1. InGaP2(112) [zincblende (110)]/Ga2AsP(100) [zincblende (110)] interface, coincidence cell 3: r²SCAN+rVV10 with dielectric-dependent hybrid r²SCAN band edges (remark: not checked against measurements) VBO (InGaP2 − Ga2AsP) -0.17 eV, CBO (InGaP2 − Ga2AsP) -0.12 eV